DFT results

r2SCAN with spin–orbit coupling predicts that Pt2MnSi in Cmcm has an orbital moment per Pt atom (M ∥ c) of 0.007 μ_B and an orbital moment per Si atom (M ∥ c) of 0.003 μ_B.
r2SCAN with spin–orbit coupling gives MgTi2V in P4/mmm an orbital moment per Ti atom (M ∥ c) of -0.003 μ_B, an orbital moment per V atom (M ∥ c) of -0.021 μ_B, a Ti orbital moment for magnetization along the a axis of -0.003 μ_B and a V orbital moment for magnetization along the a axis of -0.018 μ_B.
r2SCAN with spin–orbit coupling predicts that BaCr(PO4)2 in P-3, no. 147 has an orbital moment per Cr atom (M ∥ c) of -0.024 μ_B.
r2SCAN with spin–orbit coupling gives CoNiIr in Cmcm a Ni orbital moment for magnetization along the a axis of 0.039 μ_B, a μ_orb of Co (spins ∥ b) of 0.098 μ_B and a μ_orb of Ni (spins ∥ b) of 0.052 μ_B.
r2SCAN with spin–orbit coupling gives CsTlVCl6 in C2, no. 5 a μ_orb of V (spins ∥ b) of -0.029 μ_B and a mL(V) with the spin axis along [0.45 0 1] of -0.036 μ_B.
r2SCAN with spin–orbit coupling predicts that CuMnHfSe4 in Imma, no. 74 has an orbital moment per Cu atom (M ∥ c) of 0.006 μ_B and an orbital moment per Hf atom (M ∥ c) of -0.004 μ_B.
r2SCAN with spin–orbit coupling predicts that Fe7GaN2 in Fm-3m, no. 225 has a N orbital moment for magnetization along the a axis of 0.003 μ_B.
r2SCAN with spin–orbit coupling predicts that half-Heusler MnCoSb in F-43m has a Mn orbital moment for magnetization along the a axis of 0.020 μ_B and a Co orbital moment for magnetization along the a axis of 0.074 μ_B.